Simulation summary

O₇Sm₂Sn₂ (Fd3̄m) was studied in TASK (remark: 4f levels left out), where its theoretical difference between the minimum direct gap and the fundamental gap with the TASK functional equals 0.00 eV.

Within r²SCAN+rVV10, Ge3F8 (P21/c) is found to have a volume per atom of 13.0 A^3/atom.

Ni₄PtTa (F4̄3m) was studied in r2SCAN, where its logarithmic volume derivative of the magnetic moment equals 3.21 and its bulk modulus under hydrostatic loading equals 259 GPa.

The (010) surface of CoAsS (Pca21) (ending in S over Co, from the bulk band edges) was studied in r2SCAN, where its E_vac − E_VBM equals 5.76 eV.

Within r²SCAN+U, Fe₂O₉Sr₃Ti (P4/mmm) is found to have an E_form of -2.64 eV atom⁻¹.

Within r2SCAN, GaPt₄Sb₃Sr₂ (P4̄m2) is found to have a density ρ of 10.3 g/cm^3.

Mo₄Ta (I4/m) (+3.6% biaxial strain in the (001) plane, other dimensions held) was studied in HSE06, where its theoretical VBM–CBM gap equals 0.00 eV.

B₂₁H₁₈K (C2) was studied in r2SCAN, where its stiffness matrix element C46 equals 1.5 GPa.

The Mg vacancy (V_{Mg}) in MgO₆Pt₃ (Cmmm) was studied in r²SCAN with HSE06 band edges (remark: further charges may be stable), where its acceptor ionization energy (0/-1) equals 0.06 eV, its (0/-1) acceptor level below the conduction band equals 1.28 eV, its (-1/-2) double acceptor level above the valence band equals 0.23 eV and its (-1/-2) double acceptor level below the conduction band equals 1.10 eV.

the AlₓGa₁₋ₓAs (x = 0.25)/Ge heterojunction, coherently strained to (110)-oriented GaAs was studied in HSE06+SOC (remark: this method failed a lab check: barrier for electrons), where its conduction-band edge of the second layer above that of the first layer equals -0.177 eV.

Within r2SCAN, AgO₈SrW₂ (P1̄) is found to have a volume per atom of 14.0 A^3/atom.

Within PBEsol, Ti2MoPt (P4/mmm) is found to have a density of states N(E) averaged over approximately EF ± 0.4 eV of 0.702 states/eV per atom and a highest phonon frequency at q = 0 for the cell used in the calculation of 324.5 cm⁻¹.

Within WC, CdTe (R3m) is found to have a theoretical smallest direct gap of 0.545 eV. When CdTe (F-43m) is measured, the band gap is 1.5 eV (bulk).

P₄Y₃Zr (Cmmm) was studied in r2SCAN, where its unscreened free-carrier plasma energy ħω_p equals 4.04 eV, its minimum Drude plasma frequency over polarization directions equals 3.97 eV, its lowest plasmon energy equals 1.02 eV, its transparency window width above the plasmon energy equals 0.00 eV, its total solar absorptance of an opaque surface equals 61 % and its T_lum (film thickness 10 nm) equals 37 %.

CoPtRhV (Pmmm) was studied in r2SCAN, where its N(EF) with SOC equals 0.69 per eV per atom and its SOC-corrected cohesive energy equals 5.31 eV atom⁻¹.

IrLa₂Zn₇ (P4̄m2) was studied in r2SCAN, where its (ρλ)_max (worst transport axis) equals 33.1 ×10⁻¹⁶ Ω m².

P-31m BaSb2O6(10-12) on Fddd Sc2S3(001) was studied in r²SCAN+rVV10 with HSE06 band edges, where its valence-band edge of the film above that of the substrate equals -2.36 eV and its conduction-band edge of the film above that of the substrate equals 0.58 eV.

La2CuAg2 (Amm2) was studied in r2SCAN, where its imaginary part of the dielectric constant due to interband transitions at 0.5 eV equals 77, its imaginary part of the dielectric constant due to interband transitions at 0.75 eV equals 63, its imaginary part of the dielectric constant due to interband transitions at 1 eV equals 43, its imaginary part of the dielectric constant due to interband transitions at 1.25 eV equals 35, its imaginary part of the dielectric constant due to interband transitions at 1.5 eV equals 19 and its imaginary part of the dielectric constant due to interband transitions at 2 eV equals 9.0.

Within HSE06, the (100) surface of Li2SrGeS4 (I-42m) (ending in 2 S over Li2SrGe, from the bulk band edges) is found to have a surface electron affinity (EA) of 3.96 eV.

Al₃MoTi₂ (Cmmm) was studied in PET-MAD-S 1.6 (machine-learned potential), where its GH equals 59.07 GPa, its modulus of elasticity (Hill average) equals 152.4 GPa, its νH equals 0.290, its longitudinal acoustic velocity (polycrystalline average) equals 6.449 km/s, its vt (polycrystal) equals 3.508 km/s and its Debye temperature from elastic wave velocities equals 465.1 K.

Within r²SCAN+U, Fe₂O₁₃V₄ (P2₁/c) is found to have a stiffness matrix element C11 of 74.6 GPa, a stiffness matrix element C12 of 26.4 GPa, a stiffness matrix element C13 of 9.4 GPa, a stiffness matrix element C22 of 101 GPa, a stiffness matrix element C23 of 24.3 GPa and a stiffness matrix element C33 of 98.8 GPa.

Al at the Ti position (Al_{Ti}) in O₂₀Sn₉Ti (C2/m) (in the growth that favours it most) was studied in r²SCAN with HSE06 band edges (remark: further charges may be stable), where its defect formation energy at the valence band maximum (q = 0) equals 1.67 eV and its defect formation energy at the valence band maximum (q = -1) equals 2.60 eV.

N-type conduction in CuGaMg₂S₄ (I4̄2m) was studied in HSE06+SOC, where its thermopower at 900 K for a doping level of 1e+18 cm⁻³ equals -461 μV/K, its thermopower at 900 K for a doping level of 1e+19 cm⁻³ equals -268 μV/K and its thermopower at 900 K for a doping level of 1e+20 cm⁻³ equals -113 μV/K.

CuPt₄S₈ (R3̄m) was studied in r2SCAN, where its plasma energy ħω_p equals 2.62 eV, its rms Fermi velocity ⟨v_F²⟩^(1/2) equals 5.21 ×10⁵ m/s, its interconnect figure of merit ρλ equals 41.4 ×10⁻¹⁶ Ω m², its minimum unscreened plasma frequency equals 1.89 eV, its plasma frequency along the direction where it is highest equals 2.92 eV and its electrical resistivity times electron mean free path (ρ·λ) for transport along the best axis equals 33.6 ×10⁻¹⁶ Ω m².